crystal; space group; functional; volume of the unit cell (Z = 1) [Å³]
RbZnP; P6̄m2, no. 187; r2SCAN+D3(BJ)+SOC; 76.60